1. rock salt NbC: GGA-PBE volume of the conventional unit cell (Z = 4) 90.14 Å³
2. ordered Ga0.5Al0.5S (space group Pnma): r²SCAN volume of the conventional unit cell 347.6 Å³, number of atoms in the cell 16
3. Co2FeWP2 (space group Pmc21): GGA-PBE volume of the conventional unit cell (12 atoms) 139.7 Å³, volume per atom 11.65 Å³
4. Cd4SrBaN4 (space group C2/m): GAM volume of the conventional unit cell 375.8 Å³, number of formula units Z 2, volume per atom 18.79 Å³
5. 2H-WSe2: rev-vdW-DF2 volume of the conventional unit cell 124.2 Å³, number of atoms in the cell 6
6. hexagonal Ni3N: GGA-PBEsol volume of the conventional unit cell (8 atoms) 75.88 Å³
7. BiLiO2 (space group P4mm): LDA volume of the conventional unit cell (Z = 1) 52.23 Å³, volume per atom 13.06 Å³
8. PbNiZr2 (space group P21/m): r2SCAN+rVV10 volume of the conventional unit cell (Z = 2) 163.7 Å³, volume per atom 20.46 Å³
9. CrB-type NbB: GGA-PBE volume of the conventional unit cell (Z = 4) 91.76 Å³
10. pyrochlore V2Dy2O7: PBE+U volume of the conventional unit cell 1034 Å³, number of formula units Z 8, volume per atom 11.75 Å³
11. ScGe2SbS5 (space group P3m1): LDA volume of the conventional unit cell (9 atoms) 180.4 Å³, volume per atom 20.04 Å³
12. KHS (space group P21/m): BEEF-vdW volume of the conventional unit cell 149.2 Å³, number of atoms in the cell 6
13. Al2Ga3InP6 (space group Pmm2): GFN1-xTB (tight binding) volume of the conventional unit cell 270.6 Å³, number of atoms in the cell 12
14. Nb4S3Se4Te (space group Cm): r2SCAN+D3(BJ) volume of the conventional unit cell (24 atoms) 526.4 Å³
15. FeZrScGe2 (space group C2/m): HSE volume of the conventional unit cell 334.4 Å³, number of formula units Z 4, volume per atom 16.72 Å³
16. Er4Co4BC3 (space group Fmmm): GGA-PBEsol volume of the conventional unit cell (48 atoms) 700.4 Å³
17. Sn2TiO6 (space group P-31m): GGA-PBEsol volume of the conventional unit cell 101.5 Å³, number of atoms in the cell 9
18. Na2Sn3O7 (space group Pnma): r²SCAN volume of the conventional unit cell 611.5 Å³, number of formula units Z 4
19. Cd3ZnSSeTe2 (space group Pmm2): GGA-PBE volume of the conventional unit cell (8 atoms) 242.0 Å³, volume per atom 30.25 Å³
20. NiAs-type ScTe (space group P63/mmc): SevenNet-0 (machine-learned potential) volume of the conventional unit cell (4 atoms) 102.4 Å³
21. RuBaSb (space group P4/nmm): r²SCAN volume of the conventional unit cell (6 atoms) 171.6 Å³, volume per atom 28.60 Å³
22. Co6Ti4ZrLu (space group I4/mmm): PET-OMat-S (machine-learned potential) volume of the conventional unit cell (24 atoms) 342.2 Å³, volume per atom 14.26 Å³
23. InCd2AgO4 (space group I-42m): HSE volume of the conventional unit cell (Z = 2) 264.5 Å³
24. TaNaAs2 (space group I-42d): rSCAN volume of the conventional unit cell (Z = 4) 469.6 Å³, volume per atom 29.35 Å³